{"formula": "CsMg₄P₃ (cesium magnesium phosphide)", "sg": "No. 123", "xc": "DFT (PBEsol)", "energy of formation [eV per atom]": -0.66}
{"formula": "ScNbSi", "sg": "P4/nmm", "xc": "r2SCAN meta-GGA", "energy of formation [eV per atom]": -0.69}
{"formula": "Li2ZnSiTe4", "sg": "I-4", "xc": "DFT (PBEsol)", "energy of formation [eV per atom]": -0.49}
{"formula": "GdIr₂B₂ (gadolinium iridium boride)", "sg": "No. 70", "xc": "r2SCAN meta-GGA", "energy of formation [eV per atom]": -0.82}
{"formula": "La₂MnO₂ (lanthanum manganese oxide)", "sg": "No. 139", "xc": "HSE06 hybrid DFT", "remark": "not the ground state; doubtful: it includes the strain energy of another functional's geometry", "energy of formation [eV per atom]": -2.23}
{"formula": "Sc-Cu compound Sc₄Cu₃", "sg": "No. 166", "xc": "r2SCAN+SOC", "energy of formation [eV per atom]": -0.16}
{"formula": "TiPSe", "sg": "No. 71", "xc": "vdW-DF2", "remark": "doubtful: it includes the strain energy of another functional's geometry", "energy of formation [eV per atom]": -0.69}
{"formula": "CdI2-type MgI₂", "measured": "formation enthalpy -1.24 eV/atom (298 K)", "xc": "DFT (PBE)", "energy of formation [eV per atom]": -1.06}
{"formula": "CuHgInTe₃ (copper mercury indium telluride)", "sg": "No. 8", "xc": "r2SCAN+rVV10", "energy of formation [eV per atom]": -0.27}
{"formula": "Cs₂NiPo₂", "sg": "No. 71", "xc": "DFT (PBEsol)", "energy of formation [eV per atom]": -0.48}
{"formula": "Sc₂PtSi (scandium platinum silicide)", "sg": "No. 11", "xc": "r2SCAN meta-GGA", "energy of formation [eV per atom]": -1.10}
{"formula": "K8AuI3Br4", "sg": "R-3m", "xc": "r2SCAN+rVV10", "energy of formation [eV per atom]": -1.63}
{"formula": "Y₆AsSe₅", "sg": "No. 12", "xc": "r2SCAN meta-GGA", "energy of formation [eV per atom]": -2.01}
{"formula": "Ba₂(C₂O₄)₂·7H₂O", "sg": "No. 15", "xc": "r2SCAN+rVV10", "energy of formation [eV per atom]": -1.45}
{"formula": "SrCaZnP₂ (strontium calcium zinc phosphide)", "sg": "No. 36", "xc": "r2SCAN meta-GGA", "energy of formation [eV per atom]": -1.11}
{"formula": "Mn-Ir-Al compound MnIr₄Al₃", "sg": "No. 139", "xc": "r2SCAN meta-GGA", "energy of formation [eV per atom]": -0.91}
{"formula": "Fe-Ni-Sn compound Fe₄Ni₁₅Sn", "sg": "No. 123", "xc": "r2SCAN meta-GGA", "energy of formation [eV per atom]": -0.12}
{"formula": "Sr₅MgSe₄S₂", "sg": "No. 12", "xc": "r2SCAN meta-GGA", "energy of formation [eV per atom]": -2.21}
{"formula": "Au-In compound AuIn₂", "sg": "No. 225", "measured": "formation enthalpy -18 kcal/mol (298.15 K)", "xc": "r2SCAN meta-GGA", "energy of formation [eV per atom]": -0.31}
{"formula": "Sr₂BiAlO₅ (strontium bismuth aluminum oxide)", "sg": "No. 4", "xc": "r2SCAN meta-GGA", "energy of formation [eV per atom]": -2.65}
{"formula": "BaSnF6", "sg": "Fm-3m", "xc": "AM05", "remark": "doubtful: it includes the strain energy of another functional's geometry", "energy of formation [eV per atom]": -3.07}
{"formula": "Hf-Ru-Sn compound HfRu₆Sn", "sg": "No. 123", "xc": "vdW-DF2", "remark": "doubtful: it includes the strain energy of another functional's geometry", "energy of formation [eV per atom]": 0.23}
{"formula": "V-Cr-Mn compound V₂CrMn₃", "sg": "No. 166", "xc": "PET-OMat-S (machine-learned potential)", "energy of formation [eV per atom]": -0.10}
{"formula": "BaZnSi₅ (barium zinc silicide)", "sg": "No. 62", "xc": "r2SCAN meta-GGA", "energy of formation [eV per atom]": -0.19}